| crystal | theory | electron Schottky barrier [eV] |
|---|---|---|
| Zn (0001) coating on MgTiO3 (10−14) (ilmenite type) | r2SCAN+rVV10 with HSE06 band edges | 0.90 |